Simulation summary

Task: estimate the r²SCAN result for In3Ca4 (R-3).
Answer: interband ε2 at 3 eV 7.2 and interband ε2 at 5 eV 3.8